r2SCAN+rVV10 run on Ba5Ga2As6 (space group Pbam) finished: mean atoms-in-molecules (AIM) basin volume for Ba = 27.9 Å3, mean atoms-in-molecules (AIM) basin volume for Ga = 19.9 Å3, mean atoms-in-molecules (AIM) basin volume for As = 36.9 Å3
r2SCAN+U run on Ba2MnTiO6 (space group R-3m), at 300 K finished: intragrain lattice thermal conductivity along a for a grain size of 100 nm = 3.5 W m⁻¹ K⁻¹, κL along b in a single 100 nm grain = 3.5 W m⁻¹ K⁻¹, grain-interior phonon thermal conductivity parallel to c at 100 nm grain size = 4.1 W m⁻¹ K⁻¹
PBEsol+D3 run on C10H7F2N3O (space group P-1), at 1 GPa finished: calculated smallest direct gap = 3.144 eV
r2SCAN+rVV10 run on amorphous Si19C42H39 (ρ = 1.984 g/cm³) (remark: a learned potential made the glass) finished: optical relative permittivity ε_opt = 4.66, static relative permittivity = 5.95
r2SCAN+rVV10 with HSE06 band edges run on film of spinel ZnCr2O4 (100) on cubic ScF3 (100) finished: VBM of the film relative to the substrate = 3.39 eV, CBM of the film relative to the substrate = -1.15 eV
r2SCAN run on Ac2N2Te (space group C2/c, monoclinic) finished: density-of-states mass of conduction electrons = 0.45 m_e, 300 K effective density of conduction-band states NC = 7.5e+18 cm^-3, E_CB2 − E_CB1 = 0.96 eV, effective hole mass = 0.79 m_e, mdh* = 2.7 m_e, effective density of states in the valence band at 300 K = 1.1e+20 cm^-3
r2SCAN run on NiPSe (space group P2_13, cubic) finished: shortest Ni–P bond length = 2.31 Å, shortest P–Se bond length = 2.31 Å
rev-vdW-DF2 run on HfZr2Se6 (space group P-31c) (remark: doubtful: the gap is so narrow that the bands may be inverted) finished: effective mass of electrons = 0.42 m_e
HSE06 run on L12 Tl3Y finished: density of states within about 0.4 eV of the Fermi energy = 0.309 states/eV per atom
r2SCAN run on BiSb3Te6, (010)-oriented slab, about 8 Å thick (on the ordered crystal's own axes), with Se for the outermost Te finished: ionization potential (IP) = 5.0 eV
r2SCAN shifted to the HSE06 gap run on silicon(IV) sulfide (SiS2) (space group I2_12_12_1, orthorhombic) finished: photon energy at which the direct absorption coefficient reaches 1 μm⁻¹ = 4.08 eV, calculated absorption threshold measured from the band-gap energy = 0.55 eV, photon energy at which the direct absorption coefficient reaches 10 μm⁻¹ = 4.44 eV, direct optical absorption coefficient α at λ = 589 nm = 0.00 per μm, ideal solar cell efficiency for a 0.5 μm thick absorber with direct absorption only = 0.0 %
HSE12s+SOC run on wolframite-type scandium orthotantalate (space group P2/c, monoclinic) finished: volume per atom = 11 Å³/atom
r2SCAN with spin–orbit coupling run on Ca6N3Br2F (space group P-3m1) finished: spin splitting of the valence band = 0.00 meV, linear-in-k valence-band spin-splitting parameter = 0.00 eV Å, magnitude of the conduction-band spin splitting = 0.00 meV, spin-splitting parameter α of the conduction band = 0.00 eV Å
HSE06+D3 run on C30H12O4 (space group P-1, triclinic) finished: maximum distance from H to its first-shell neighbors = 1.083 Å
r2SCAN+rVV10 run on C22H28Cd2Cl2N4O6 (space group P-1, triclinic) finished: mean atoms-in-molecules (AIM) basin volume for N = 14.2 Å3, mean atoms-in-molecules (AIM) basin volume for H = 6.2 Å3, mean atoms-in-molecules (AIM) basin volume for Cd = 15.8 Å3, mean atoms-in-molecules (AIM) basin volume for C = 9.5 Å3, mean atoms-in-molecules (AIM) basin volume for O = 16.2 Å3, mean atoms-in-molecules (AIM) basin volume for Cl = 32.7 Å3
HSE06 run on KAmO5C (space group P6_3/mmc, hexagonal) finished: calculated VBM–CBM gap = 2.4 eV